Simulation summary

Compound & Symmetry & Theory & Result \\
\hline
Rb6Sn2O7 & P2_1, No. 4 & r2SCAN & unit cell volume 680.7 Å³; number of formula units Z 2; volume per atom 22.69 Å³ \\
Sc2HfIn3 & P4/mmm & MACE-MPA-0 (machine-learned potential) & unit cell volume (Z = 1) 133.3 Å³ \\
Sc4NbN5 & I4/m, No. 87 & r2SCAN & unit cell volume 222.6 Å³; number of formula units Z 2 \\
Ta3Nb4VN8 & Cm, No. 8 & PBEsol & unit cell volume 332.6 Å³; number of atoms in the cell 32 \\
InBiPCl & R3m, No. 160 & PBE+D3(BJ) & unit cell volume (hexagonal axes, Z = 3) 320.4 Å³ \\
K2Ba2GaGe2 & Cmcm, No. 63 & r2SCAN & unit cell volume 1078 Å³; number of formula units Z 4; volume per atom 38.49 Å³ \\
H2Sb2ZrO6 & P-3m1 & PBE+D3(BJ) & unit cell volume 167.3 Å³; number of formula units Z 1 \\
MgHgZn2Te4 & I-4, No. 82 & r2SCAN & unit cell volume 503.0 Å³; number of atoms in the cell 16; volume per atom 31.44 Å³ \\